DFT results

KCsS₃ (Cmc2₁, orthorhombic) was studied in r2SCAN+rVV10, where its magnetic moment equals 0.00 μB per formula unit. Within r²SCAN, Al₄Fe₃Mn₂ (C2/m, monoclinic) (remark: the magnetic order is undecided) is found to have a magnetic moment of 0.00 μB per formula unit. ScTlTe₂ (R3̄m, rhombohedral) was studied in r²SCAN, where its magnetic moment equals 0.00 μB per formula unit. Within r²SCAN, Cu₂SrBa (P6₃mc, hexagonal) is found to have a magnetic moment of 0.00 μB per formula unit. spinel CdYb₂S₄ was studied in BLYP (remark: in its own antiferromagnetic order), where its magnetic moment equals 0.00 μB per formula unit. Within PBEsol, CrPd12Sn3 (P4/mmm) (remark: other calculations of this phase find no net moment) is found to have a magnetic moment of 2.71 μB per formula unit. Within r²SCAN, VFe₂K₅O₆ (I4̄2d, tetragonal) (remark: another spin order may be lower) is found to have a magnetic moment of 6.01 μB per formula unit. NaGeSbO₅ (C2/c, monoclinic) was studied in r²SCAN, where its magnetic moment equals 0.00 μB per formula unit. Within PBEsol+SOC, In₃Al₃Fe₄Mn₂ (I4/mmm, tetragonal) (remark: another spin order may be lower) is found to have a magnetic moment of 11.71 μB per formula unit. ZnMgSbI (P3̄m1, trigonal) was studied in r²SCAN, where its magnetic moment equals 0.00 μB per formula unit. Within r²SCAN, SiB2O5 (Pbam) is found to have a magnetic moment of 0.00 μB per formula unit. Ni₄Si (I4/m, tetragonal) was studied in r²SCAN (remark: the magnetic order is undecided), where its magnetic moment equals 0.00 μB per formula unit. Sn₃SrS₄ (P4/mmm, tetragonal) was studied in r2SCAN+rVV10, where its magnetic moment equals 0.00 μB per formula unit. Ta2MoO6 (P42/mnm) was studied in r²SCAN, where its magnetic moment equals 3.00 μB per formula unit. RhFeCa₂O₆ (P2₁/c, monoclinic) was studied in r2SCAN+U (remark: the magnetic order is undecided), where its magnetic moment equals 0.00 μB per formula unit. Within r²SCAN, K2WTcO6 (Fm-3m) is found to have a magnetic moment of 0.00 μB per formula unit.